Y6Ge2Te3Se (space group C2); HSE06; enthalpy of formation: -1.57 eV atom⁻¹
Cs₂OsO₂Br₄ (space group C2/m); HSE06; average electron effective mass: 0.96 m0
RbK₂Tl₃Cl₆ (space group C2/m); r2SCAN+rVV10; conduction-band effective mass at 21° from [101̄]: 0.65 m0; me* perpendicular to that axis: 0.45 m0
(Y₀.₆₅Sc₀.₃₅)₂Si₂O₇ (space group C2/m), random-alloy phase; HSE06 (remark: The cell didn't keep the structure that is given, since the atoms of one kind of site moved 0.11 Å together, so its values are those of a distorted form); bandgap calculated with spin–orbit coupling (SOC): 6.55 eV; calculated minimum vertical gap between the valence and conduction bands: 6.64 eV
nickel(II) niobate (NiNb₂O₆) (space group P4₂/mnm); HSE06; calculated VBM–CBM gap: 3.59 eV; vs lab value: NiNb2O6 (columbite-type orthorhombic, Pbcn): band gap 2.2 eV
Ta₂HS (space group P4/nmm); r2SCAN+rVV10; enthalpy of formation: -0.49 eV atom⁻¹
CsCuS3 (space group C2/c); r2SCAN+rVV10; ρ: 3.96 g/cm^3; ΔE vs. competing phases: 52 meV per atom; cohesion energy: 3.43 eV atom⁻¹
CaBi₂O₆ (space group P3̄1m), at 600 K; r²SCAN; median group speed of heat-carrying modes in the direction of best heat conduction: 2.1 km s⁻¹; median τph (heat carriers, highest-κ direction): 5.9 ps
Sr₂SbI (space group R3̄m); r2SCAN+rVV10 shifted to the HSE06 gap; calculated energy difference ΔE (absorption onset minus band gap): 0.30 eV; direct absorption edge (α = 10 μm⁻¹): 2.34 eV; coefficient of direct absorption for 589 nm light: 3.6 per μm; theoretical maximum power conversion efficiency of a 0.5 μm thick solar cell from direct absorption: 18.2 %
Mg₃InGa₂ (space group P4/mmm); r²SCAN; ħω_p: 9.33 eV; Fermi velocity vF (rms): 13.8 ×10⁵ m/s; figure of merit ρ0λ: 8.16 ×10⁻¹⁶ Ω m²; minimum unscreened plasma frequency: 8.78 eV; plasma frequency along the direction where it is highest: 9.59 eV; ρλ along the most favorable axis: 7.87 ×10⁻¹⁶ Ω m²
Ti₄Cr₂AlSn (space group P4̄m2); r²SCAN; volume per atom: 16.6 Å³ per atom
Ni₂Pt₂Al (space group C2/m); MACE-MPA-0 (machine-learned potential); lowest ω_opt(Γ) (< 0 if imaginary): 96.53 cm^-1
Y₃Co₄B₄C₃ (space group I4/mmm); r²SCAN; average Bader charge of Y: 1.87 e; average Bader charge of Co: -0.03 e; average Bader charge of B: 0.36 e; average Bader charge of C: -2.31 e
CuNi₉O₁₀ (space group P1̄); r²SCAN; volume per atom: 9.1 Å³ per atom
Ge₂Te₃ (space group C2), temperature: 300; r2SCAN+rVV10; r2SCAN BTE lattice thermal conductivity along c at 300 K: 0.34 W/m·K
AgBiOSe (space group P4/nmm), +3% biaxial strain in the (110) plane, other dimensions held; optB86b-vdW; calculated smallest valence-to-conduction band gap at the same k-point: 0.218 eV
Ti₅Rh₄Ir (space group P4/mmm); r²SCAN; stiffness matrix element C11: 326 GPa; stiffness matrix element C12: 120 GPa; stiffness matrix element C13: 161 GPa; stiffness matrix element C33: 292 GPa; stiffness matrix element C44: 60.7 GPa; stiffness matrix element C66: 53.8 GPa
Bi2MoO6 (space group Pbca); r²SCAN; occupation n_2p per O atom: 4.9; oxygen 2p band centre (filled states only, valence band top at zero): -2.49 eV
NbCu2Ag (space group P4/mmm); PET-OMAD-S (machine-learned potential); lowest ω_opt(Γ) (< 0 if imaginary): 103.1 cm^-1
Mn₃FeCr₈O₁₆ (space group Cm); r2SCAN+U; convex hull distance ΔE_hull: 0.0 meV per atom; ρ: 4.94 g/cm^3
MgCdSi₂As₄ (space group I4̄); HSE06; electronic part of the relative permittivity (εel): 9.48; refraction index: 3.08; optical anisotropy Δn: 0.006; electronic zero-frequency reflectivity R(0): 0.260; electronic contribution to the polarizability: 33.4 Å³ per formula unit
Rb2HfCl4F2 (space group C2/m); r2SCAN+rVV10; average Bader charge of Rb: 0.89 e; average Bader charge of Hf: 2.65 e; average Bader charge of Cl: -0.72 e; average Bader charge of F: -0.77 e
Sr₂PdSn₂ (space group C2/m); r²SCAN; volume-specific absorption cross-section σ_abs/V of a small sphere in H₂O (400–700 nm): 21 μm²/μm³; volume-specific absorption cross-section σ_abs/V of a small sphere in H₂O (700–1350 nm): 8.5 μm²/μm³
ScHfGe₂ (space group Amm2); r²SCAN; calculated VBM–CBM gap: 0.00 eV
Er₂FeC₄ (space group Ibam); r²SCAN; avg. Bader vol. (Er): 13.8 Å3; avg. Bader vol. (Fe): 11.1 Å3; avg. Bader vol. (C): 12.1 Å3
BeZnSe₂ (space group Pna2₁), at 1.5 GPa; r²SCAN; largest Be–ligand distance in the first coordination shell: 2.237 angstrom; relative volume variation: -1.983 %
Y₃Rh₈Sn (space group R3m); r²SCAN; principal EFG component Vzz at the Sn site: -0.70 ×10²¹ V/m²; EFG asymmetry (Sn): 0.00
Y2RuRh3Si4 (space group P-4m2); r²SCAN; worst-axis ρ0λ: 18.4 ×10⁻¹⁶ Ω m²
Pd₈GaSn₂ (space group Immm), 119Sn Mössbauer spectroscopy; r²SCAN; Sn isomer shift relative to CaSnO₃ or SnO₂: 1.55 mm/s; quadrupole splitting ΔEQ of Sn: 0.33 mm/s; principal EFG component Vzz at the Sn site: -3.99 ×10²¹ V/m²; EFG asymmetry (Sn): 0.20
SnP2O7 (space group P-1), (001) surface; r2SCAN+rVV10; surface ionisation potential from a semi-local functional: 8.69 eV; surface semilocal EA: 3.57 eV
KBi4F13 (space group I-4), K vacancy; r2SCAN with HSE06 band edges (remark: further charges may be stable); PL band width W(300 K) for electron capture by the 0 state: 0.98 eV
scheelite-type hafnium(IV) silicate; r²SCAN; stiffness matrix element C16: 30.6 GPa